DFT results

When ordered Sn$_{0.375}$Si$_{0.125}$Ge$_{0.5}$ [Amm2] is calculated with optB88-vdW, the cell volume V (16 atoms) is 457.2 Å³ and the volume per atom is 28.58 Å³. When TiTaMo2 [Fm-3m] is calculated with r2SCAN, the cell volume V is 259.8 Å³ and the number of formula units Z is 4. When SnTe (tin telluride) [I4$_{1}$md] is calculated with LDA, the cell volume V (Z = 4) is 249.3 Å³. When PbSb [P6/mmm] is calculated with PET-MAD-S 1.6 (machine-learned potential), the cell volume V (Z = 1) is 60.92 Å³ and the volume per atom is 30.46 Å³.